{"formula": "amorphous Dy0.8Ta0.2O1.7 on top of GaN", "xc": "DFT-r2SCAN", "remark": "a learned potential made the glass", "density ρ of the insulating film [g/cm³]": 8.175, "electronic dielectric constant of the gate insulator": 3.870}
{"formula": "VNp3Rb3S8", "sg": "R-3m", "xc": "r²SCAN+rVV10", "hull distance [meV/atom]": 47, "E_coh [eV per atom]": 4.86, "density ρ [g/cm³]": 5.03, "E_form (SOC) [eV per atom]": -1.724}
{"formula": "Sn5Te7", "sg": "C2/m", "xc": "r²SCAN+rVV10", "remark": "metallic, and in good metals electrons carry most of the heat", "K/G": 2.35, "longitudinal acoustic velocity [km/s]": 2.78, "sound velocity vT (shear mode) [km/s]": 1.45, "average acoustic velocity [km/s]": 1.62, "Debye characteristic temperature [K]": 151, "minimum lattice contribution to the thermal conductivity [W/mK]": 0.31}
{"formula": "Mo2SeS3", "sg": "P-6m2", "xc": "r²SCAN+rVV10", "rigidity modulus [GPa]": 38.4, "modulus of elasticity [GPa]": 93.8, "Poisson's ratio ν": 0.22, "density ρ [g/cm³]": 5.44, "bulk modulus [GPa]": 40.1, "elastic anisotropy index Aᵁ": 5.1}
{"formula": "ZrFe6Ge4", "sg": "R-3m", "case": "(10-11) surface, ending in half a plane of Zr over Fe", "xc": "DFT-r2SCAN", "outward shift δz of outer Zr atoms with respect to mid-slab [angstrom]": -0.36}
{"formula": "GaBi25O39", "sg": "P1", "case": "Bi vacancy (VBi), Wyckoff position 1a at (0.25, 0.07, 0.58), chemical potentials most favourable to the defect", "xc": "r²SCAN with HSE06 band edges", "remark": "further charges may be stable", "formation energy at the VBM for charge state +3 [eV]": -0.12, "formation energy at the VBM for charge state +2 [eV]": 0.05, "formation energy at the VBM for charge state +1 [eV]": 1.44, "formation energy at the VBM for charge state 0 [eV]": 2.58, "formation energy at the VBM for charge state -1 [eV]": 4.32, "formation energy at the VBM for charge state -2 [eV]": 5.51}
{"formula": "tetragonal diiron boride", "sg": "I4/mcm", "case": "(101) slab, terminated by Fe over B", "xc": "DFT-r2SCAN", "surface energy σ [J m⁻²]": 2.63}
{"formula": "Mg2Ga2Te5", "sg": "P-3m1", "xc": "r²SCAN+rVV10", "net magnetization [μB per atom]": 0.00}
{"formula": "CaMnCl6", "sg": "C2", "xc": "r²SCAN+U+rVV10", "net magnetization [μB per atom]": 0.38}
{"formula": "Er2NdNa3S6", "sg": "C2/m", "xc": "DFT-r2SCAN", "remark": "4f levels left out", "hull distance [meV/atom]": 6, "density ρ [g/cm³]": 4.47}
{"formula": "IrFe5", "sg": "Cmmm", "xc": "DFT (LDA)", "net magnetization [μB per atom]": 2.12}
{"formula": "Li6CaI8", "sg": "Fm-3m", "xc": "r²SCAN+rVV10", "average volume per atom [Å³/atom]": 29.2}
{"formula": "nickel(II) oxide (NiO)", "sg": "I4/m", "xc": "DFT-PBEsol", "density of states N(E) averaged over approximately EF ± 0.2 eV [states/eV per atom]": 0.798}
{"formula": "ScNbCo2Bi2", "sg": "Pmn21", "case": "(100) surface, ending in ScNbCo2Bi2 over ScNbCo2Bi2, from the bulk band edges", "xc": "DFT-r2SCAN", "E_vac − E_VBM [eV]": 4.12}
{"formula": "rhombohedral antimony(III) telluride", "case": "I at the Te position (ITe), 6c site at fractional coordinates (0, 0, 0.21), growth optimized for forming this defect", "xc": "r²SCAN+rVV10 with HSE06 band edges", "remark": "further charges may be stable", "defect formation energy at mid-gap [eV]": 0.90}
{"formula": "Tl2LaNpS4", "sg": "P2/m", "xc": "r²SCAN+rVV10", "E_coh [eV per atom]": 4.88, "density ρ [g/cm³]": 6.76}